With HSE06 with spin-orbit coupling, we obtain for rhombohedral C4 Cs3 F4 O12 Pb5 Po1 Rb1 (space group R3m) an Eg (HSE06+SOC) of 1.14 eV, a HSE06 spin splitting at the valence band maximum of 1048 meV, a valence-band-edge valley splitting calculated with HSE06 of 1048 meV and an Eg^dir − Eg (HSE06+SOC) of 0.00 eV.